DFT results

AlGaTeSe in P3m1 | r²SCAN+D4 | unit-cell volume (8 atoms): 223.1 Å³
In2AlGaSn8P4 in P-6m2, hexagonal | PET-MAD-S 1.6 (machine-learned potential) | unit cell volume: 385.8 Å³ | number of atoms in the cell: 16